Calculated properties

Compound; Symmetry; Case; Method; Computed band gap [eV]
Nb₂MoAu; P4/mmm; -; TPSS; 0.00
LiAlO₂; I4₁/amd; -; B3PW91; 8.42
Cd₃AsClI₂; Pm; -; AM05+SOC; 0.76
InAlPSb; Pmm2; (001) plane strained biaxially by -2%; r²SCAN0; 1.71